First-principles data

formula	space group	case	method	remark	result
SrAgCrSe3	P2_1/m	bromine on the selenium site (next to 3 Ag and 1 Cr), 8.33% Br	HSE12s	-	calculated electronic gap between occupied and empty levels 1.119 eV; total spin moment per cell 13 Bohr magnetons; largest single-site spin moment (m_max) 3.771 Bohr magnetons
Sb2Se2Te	R3m	lead on the antimony site (next to 6 Se), 1 in 14	DFT (LDA)	-	calculated electronic gap between occupied and empty levels 0.000 eV
SnGe3Si3	Cm	Mn substituting for Si (site 5 of 6), 1 in 18	SOGGA11	doubtful: the moment doesn't fit the electron count, so bands are partly filled on this k-mesh	calculated electronic gap between occupied and empty levels 0.000 eV
AgCuF6	R-3	gold on the copper site, 1 in 4	DFT-PBEsol	doubtful: two programs disagree under PBEsol	calculated electronic gap between occupied and empty levels 0.000 eV